Q: What does r2SCAN+rVV10 with HSE06 band edges give for a Mg self-interstitial in Er2MgSe4 [Fd-3m] (remark: further charges may be stable; 4f levels left out)?
A: The transition level above valence band (+2/+1) is 2.04 eV, the transition level below conduction band (+2/+1) is 0.14 eV, the transition level above valence band (+1/0) is 2.15 eV and the transition level below conduction band (+1/0) is 0.03 eV.

Q: What does r²SCAN give for Mg3NiPt12 [P4/mmm]?
A: The formation energy is -0.5 eV per atom.

Task: estimate the Boltzmann equation in r2SCAN, with Os's mass set to 55.8 result for OsAs4 [C2/m] (temperature: 300, mass of: Os, mass: 55.8).
Answer: share of the lattice thermal conductivity that is tunnelling between modes at 300 K by the Boltzmann equation in r2SCAN, with one element's mass changed 0.17 %, share of the heat-carrying phonons' scattering that is by four-phonon collisions at 300 K by the Boltzmann equation in r2SCAN, with one element's mass changed 3.9 %, free path beyond which half of the heat is carried at 300 K by the Boltzmann equation in r2SCAN, with one element's mass changed 100.5 nm, lattice thermal conductivity along a at 300 K by the Boltzmann equation in r2SCAN, with one element's mass changed 31.69 W/(m K), lattice thermal conductivity along b at 300 K by the Boltzmann equation in r2SCAN, with one element's mass changed 32.78 W/(m K) and lattice thermal conductivity along c at 300 K by the Boltzmann equation in r2SCAN, with one element's mass changed 23.16 W/(m K)

Task: estimate the r²SCAN result for CaCoAuSiGe [Imm2] (1/1 SL).
Answer: density of states within about 0.4 eV of the Fermi level 0.409 states/eV per atom, spin polarisation near the Fermi level -9.39 % and largest spin moment on one atom 1.519 μB